Computed values

## La2GaAl2Sb [P-6m2]
PET-MAD-S 1.6 (machine-learned potential) results
unit-cell volume (6 atoms): 153.9 Å³
volume per atom: 25.65 Å³

## BeGeN2 [I-42d]
r²SCAN+rVV10 results
unit-cell volume: 146.4 Å³
number of formula units Z: 4

## CsGeB3O7 [Pna21]
B3LYP results
unit-cell volume (48 atoms): 711.8 Å³
volume per atom: 14.83 Å³

## CdZnS2 [P-4m2]
PET-OMat-S (machine-learned potential) results
unit-cell volume: 184.2 Å³
number of formula units Z: 2

## zinc-blende SiC
DFT-PBE results
unit-cell volume (8 atoms): 84.40 Å³

## NbRhCoNi3 [R3m]
PET-OMat-S (machine-learned potential) results
remark: not the ground state
unit-cell volume (hexagonal axes, Z = 3): 221.8 Å³

## MgHg4STe4 [I-4m2]
PET-OMAD-S (machine-learned potential) results
unit-cell volume: 647.2 Å³
number of atoms in the cell: 20

## KMgCuSe2 [P2/c]
DFT-r2SCAN results
unit-cell volume (10 atoms): 263.9 Å³

## Y2NiB10 [Pbam]
DFT-r2SCAN results
unit-cell volume: 253.5 Å³
number of formula units Z: 2

## La8RhIrPt2 [P2/m]
DFT-r2SCAN results
unit-cell volume (12 atoms): 398.4 Å³

## Ba6Sc2Te3O18 [Immm]
DFT-r2SCAN results
unit-cell volume (Z = 2): 838.7 Å³

## Mg2Rh2In [Immm]
DFT-r2SCAN results
unit-cell volume: 177.6 Å³
number of atoms in the cell: 10

## PbBi2Te4 [I-4m2]
PET-OMAD-S (machine-learned potential) results
unit-cell volume: 491.1 Å³
number of atoms in the cell: 14
volume per atom: 35.08 Å³

## Cd3ZnO4 [Pm]
PET-OMAD-S (machine-learned potential) results
unit-cell volume: 119.7 Å³
number of formula units Z: 1
volume per atom: 14.96 Å³

## Li5Ti3O8 [F222]
r²SCAN+U results
unit-cell volume: 569.0 Å³
number of formula units Z: 4

## NbP2 [C2/m]
PET-OMat-S (machine-learned potential) results
unit-cell volume (12 atoms): 196.1 Å³

## SrEuIr4Ge4 [Cmmm]
DFT-r2SCAN results
unit-cell volume (20 atoms): 373.5 Å³

## La2MnFeO6 [R-3]
PET-OMat-S (machine-learned potential) results
remark: not the ground state
unit-cell volume (hexagonal axes, 30 atoms): 373.4 Å³
volume per atom: 12.45 Å³

## K2CaCl4 [I4/mmm]
DFT-HSE06 results
unit-cell volume (Z = 2): 457.3 Å³

## NbNiSi [Pnma]
DFT-PBEsol results
unit-cell volume: 158.7 Å³
number of atoms in the cell: 12

## ordered FeIn0.2Al0.8 [P4/mmm]
DFT-PBEsol results
unit-cell volume: 125.5 Å³
number of atoms in the cell: 10

## CdPtRh2O6 [Cmmm]
DFT-r2SCAN results
unit-cell volume (20 atoms): 228.8 Å³

## NaDyPd6O8 [Pm-3]
DFT-PBEsol results
unit-cell volume (16 atoms): 187.2 Å³

## Pd5GaP [P4/mmm]
DFT-r2SCAN results
unit-cell volume: 103.3 Å³
number of atoms in the cell: 7

## ordered In0.8Ga0.2Sb [Imm2]
DFT (LDA) results
unit-cell volume (20 atoms): 650.1 Å³
volume per atom: 32.50 Å³

## TeO2 [Pbca]
HSE06+D3 results
unit-cell volume: 343.7 Å³
number of atoms in the cell: 24
volume per atom: 14.32 Å³

## PdAu2Cl4 [P-1]
r²SCAN+rVV10 results
unit-cell volume: 162.8 Å³
number of atoms in the cell: 7

## MoGa12 [Im-3]
DFT-PBEsol results
unit-cell volume (26 atoms): 432.1 Å³
volume per atom: 16.62 Å³

## Ir2Rh [Immm]
PET-OMAD-S (machine-learned potential) results
unit-cell volume: 83.09 Å³
number of formula units Z: 2

## HoNi2Si3 [I4/mmm]
DFT-r2SCAN results
unit-cell volume: 355.9 Å³
number of atoms in the cell: 24

## SrFeSi2O6 [P-1]
r²SCAN+U results
unit-cell volume (Z = 2): 251.8 Å³

## NaLiTa2O6 [Pmm2]
DFT-PBEsol results
unit-cell volume: 123.4 Å³
number of formula units Z: 1